Simulation summary

Compound & Space group & System & Theory & Remark & Result \\
\hline
YMg$_{11}$Zn & C2/m & - & r2SCAN & - & ε′(633 nm) -25; imaginary relative permittivity (2nk) at 633 nm 24 \\
Ba$_{3}$SrO$_{4}$ & Pm-3m & - & HSE03 & - & V/N 20.3 Å^3/atom \\
NiCu$_{2}$Al$_{4}$ & Cmmm & - & MACE-MPA-0 (machine-learned potential) & without LO-TO splitting & maximum zone-center phonon frequency (no LO-TO splitting) 348 cm^-1 \\
Zr3RhPd2 & Cmmm & - & r2SCAN & - & ħω_p 4.98 eV; root-mean-square Fermi velocity 4.20 ×10⁵ m/s; figure of merit ρ$_{0λ}$ 8.90 ×10⁻¹⁶ Ω m²; lowest Drude plasma frequency 3.86 eV; plasma frequency along the direction where it is highest 5.60 eV; figure of merit ρλ along the optimal transport axis 7.20 ×10⁻¹⁶ Ω m² \\
Yb$_{2}$Sn & P6$_{3}$/mmc & (11-20)-oriented surface, outermost layer Yb$_{2}$Sn, subsurface Yb$_{2}$Sn & r2SCAN & - & direction-averaged surface stress (tensile positive) 1.0 N/m \\
I4/mmm BaO$_{2}$ (001) covered by Pa-3 PdAs$_{2}$ (100) & - & - & r2SCAN+rVV10 with HSE06 band edges & this method failed a lab check: a barrier's change between two metals on one substrate & barrier height Φ$_{Bn}$ 2.50 eV; barrier height Φ$_{Bp}$ 1.36 eV \\
YAgCr$_{2}$O$_{8}$ & I-4m2 & - & r2SCAN+U & - & mass per unit volume 4.44 g/cc; energy above the convex hull of competing phases 1 meV/atom \\
TaMoCo$_{6}$ & Pmm2 & - & r2SCAN & - & calculated band gap 0.00 eV \\
TlSbP$_{2}$Se$_{6}$ & P2$_{1}$ & Br incorporated on the Se sublattice, 2a (0.34, 0.41, 0.99), allowed μ$_{i}$ giving the lowest defect ΔH$_{f}$ & r2SCAN+rVV10 with HSE06 band edges & - & formation energy at the VBM for charge state +1 0.00 eV; formation energy at the VBM for charge state -1 1.99 eV \\
La$_{4}$AgC & C2/c & - & r2SCAN & - & V/N 28.8 Å^3/atom \\
Sc$_{2}$B$_{3}$C$_{2}$ & Cmmm & - & r2SCAN & - & imaginary dielectric function ε$_{2}$ (interband only) at 0.5 eV 15; imaginary dielectric function ε$_{2}$ (interband only) at 0.75 eV 11; imaginary dielectric function ε$_{2}$ (interband only) at 1 eV 12; imaginary dielectric function ε$_{2}$ (interband only) at 1.25 eV 10; imaginary dielectric function ε$_{2}$ (interband only) at 1.5 eV 10; imaginary dielectric function ε$_{2}$ (interband only) at 2 eV 8.3 \\
Li$_{15}$Pd$_{4}$ & I-43d & - & r2SCAN & - & first-neighbor distance r(Li–Pd) 2.61 Å; nearest-neighbour Li–Li distance 2.69 Å \\